First-principles data

NaMoCl₆ (space group R3̄, rhombohedral) / PBEsol+DMFT / electronic specific heat coefficient Cel/T: 52.504 mJ/(mol K²)
Mn₃Fe₉Co₂Ni (space group Cm, monoclinic) / PBEsol+DMFT / electronic specific heat coefficient Cel/T: 98.72 mJ/(mol K²)
CV2 (space group Pbcn), -2% uniaxial strain along [100] / PBEsol+DMFT / electronic specific heat coefficient Cel/T: 4.191 mJ/(mol K²); vs experiment: unstrained VC0.5 (alloy, orthorhombic, Pbcn): Sommerfeld coefficient = 2.27 mJ/(mol K²)
Co₂NiIr₂Al₅ (space group P1, triclinic), P1 order / PBEsol+DMFT / electronic specific heat coefficient Cel/T: 13.45 mJ/(mol K²)